compound & symmetry & theory & first-step gravimetric water uptake from ice, relative to the starting solid [%] \\
\hline
Al$_{2}$O$_{12}$Si$_{3}$Sr$_{3}$ & Ia$\bar{3}$d, cubic & r2SCAN meta-GGA & 3.0 \\